{"formula": "BaPtGa4", "sg": "Cmcm", "xc": "r²SCAN", "minimum Pt–Ga interatomic distance [Å]": 2.47, "d_NN(Ga–Ga) [Å]": 2.67, "minimum Ba–Ga interatomic distance [Å]": 3.18}
{"formula": "Mg3SeO6", "sg": "R-3", "case": "at 600 K", "xc": "r²SCAN", "third-order anharmonic force in classically sampled thermal configurations as a percent of the harmonic force": 16, "100 × τ_4ph⁻¹/τ_total⁻¹ for heat-carrying modes": 8, "percentage of lattice thermal conductivity from wave-like tunnelling": 15}